{"formula": "monoclinic Ca₂AuGe₂ (calcium gold germanide)", "sg": "C2/m", "xc": "r2SCAN", "interband part of Im ε(ω) at a photon energy of 0.5 eV": 13, "interband part of Im ε(ω) at a photon energy of 0.75 eV": 9.0, "interband part of Im ε(ω) at a photon energy of 1 eV": 8.7, "interband part of Im ε(ω) at a photon energy of 1.25 eV": 11, "interband part of Im ε(ω) at a photon energy of 1.5 eV": 15, "interband part of Im ε(ω) at a photon energy of 2 eV": 15}
{"formula": "hexagonal Ba₂Mg₂Sb₂O", "sg": "P6₃/mmc", "xc": "r²SCAN and r²SCAN+rVV10", "static dielectric constant κ": 15.4}
{"formula": "orthorhombic RbPO₂H₂", "sg": "Pnma", "case": "Se on the O site (Se_O), 1 in 16", "xc": "HSE06", "remark": "doubtful: the cell isn't fully relaxed", "calculated maximum gap around the Fermi energy [eV]": 5.407, "calculated highest occupied to lowest unoccupied eigenvalue gap [eV]": 5.407}
{"formula": "21R-SiC", "case": "C self-interstitial (Cᵢ), in the growth that favours it most", "xc": "r²SCAN with HSE06 band edges", "ΔH_f (E_F = E_VBM + E_g/2) [eV]": 6.20}
{"formula": "Cmcm ScGe(010) on a P3̄m1 CaO₂H₂(0001) substrate", "xc": "r²SCAN+rVV10", "remark": "this method failed a lab check: work of separation", "interface separation energy [J m-2]": 0.650}
{"formula": "orthorhombic Li₄Yb(BO₃)₂", "sg": "Pnnm", "xc": "r2SCAN", "intensity reflection coefficient at 450 nm [%]": 7, "intensity reflection coefficient at 550 nm [%]": 9, "intensity reflection coefficient at 633 nm [%]": 9, "intensity reflection coefficient at 650 nm [%]": 10}
{"formula": "Ba3SrSn2", "sg": "Ibam", "xc": "r²SCAN shifted to the HSE06 gap", "calculated E_onset − E_g [eV]": 0.04, "threshold energy for direct absorption of 10 per micrometer [eV]": 1.37, "direct absorption coefficient at 589 nm [per μm]": 65, "ideal solar conversion efficiency of a 0.5 micron thick PV cell without phonon-assisted absorption [%]": 8.1}
{"formula": "orthorhombic CaTaO₂N", "sg": "Pmc2₁", "xc": "r2SCAN", "hole effective mass along c [m_e]": 0.36, "b-axis hole mass m_h,b [m_e]": 13, "effective mass of holes in the a direction [m_e]": 25}